DFT results

Q: What does r²SCAN give for Ni6FeCr (space group P4/mmm, No. 123)?
A: The energy above the convex hull is 20 meV atom⁻¹, the E_coh is 4.56 eV/atom, the total density of states (TDOS) at EF is 0.93 per eV per atom, the bare Sommerfeld coefficient is 17.52 mJ/(mol K²) and the calculated density is 8.70 g/cm3.

Q: What does r²SCAN give for copper (Cu) (space group Fm-3m, No. 225)?
A: The gravimetric heat capacity (T = 300 K) is 0.383 J g⁻¹ K⁻¹ and the electronic heat capacity is 0.2 J/(mol K).

Task: estimate the r2SCAN+rVV10 result for zirconium diselenide (ZrSe2) (space group R-3m, No. 166).
Answer: vibrational entropy S_vib at T = 50 K 13.8 J/(mol K), vibrational entropy S_vib at T = 100 K 40.5 J/(mol K), vibrational entropy S_vib at T = 200 K 82.5 J/(mol K), vibrational entropy S_vib at T = 298 K 110.4 J/(mol K), vibrational entropy S_vib at T = 600 K 161.1 J/(mol K) and vibrational entropy S_vib at T = 1000 K 199.2 J/(mol K)

Task: estimate the PBEsol+DMFT result for PtNiS2 (space group I4_122, No. 98).
Answer: coefficient of the T-linear term in the electronic heat capacity 7.664 mJ/(mol K²)